Calculated properties

1. Ba2Ca4TiO8 (I4/mmm): LDA+U unit-cell volume 473.7 Å³, number of formula units Z 2, volume per atom 15.79 Å³
2. monoclinic Co<sub>4</sub>Pt<sub>2</sub>PdNiO<sub>8</sub> (C2/m, no. 12): GGA-PBE cell volume 330.5 Å³, number of atoms in the cell 32, volume per atom 10.33 Å³
3. tetragonal Zn<sub>4</sub>BeTe<sub>5</sub> (I-4, no. 82): GGA-PBEsol volume of the unit cell (Z = 2) 533.0 Å³, volume per atom 26.65 Å³
4. trigonal TaTiCSe<sub>2</sub> (P3m1, no. 156): LDA cell volume (Z = 1) 80.20 Å³, volume per atom 16.04 Å³
5. hexagonal VK<sub>6</sub>AsTe<sub>3</sub> (P6<sub>3</sub>mc, no. 186): r²SCANh cell volume V 845.7 Å³, number of atoms in the cell 22
6. Li2LaScTe4 (P2/m): r²SCAN unit cell volume 233.8 Å³, number of formula units Z 1, volume per atom 29.23 Å³
7. cubic Cu<sub>3</sub>Pt (Pm-3m, no. 221): GGA-PBEsol conventional cell volume 49.08 Å³, number of formula units Z 1
8. monoclinic Sn<sub>3</sub>Ge<sub>5</sub>Si<sub>2</sub>O<sub>20</sub> (P2, no. 3): r²SCAN unit cell volume 292.8 Å³, number of formula units Z 1, volume per atom 9.760 Å³
9. rhombohedral CuSiSbTe (R3m, no. 160): r²SCAN+rVV10 unit cell volume (hexagonal axes, Z = 3) 310.2 Å³
10. Zr2TiTaSi8 (P2): MACE-MPA-0 (machine-learned potential) volume of the unit cell 183.3 Å³, number of atoms in the cell 12, volume per atom 15.27 Å³
11. hexagonal WTaN<sub>2</sub> (P-6m2, no. 187): GGA-PBEsol volume of the conventional unit cell (Z = 1) 41.36 Å³
12. tetragonal Cu<sub>4</sub>Os<sub>2</sub>Ba<sub>2</sub>P<sub>5</sub> (I4/mmm, no. 139): r²SCAN unit cell volume 478.1 Å³, number of formula units Z 2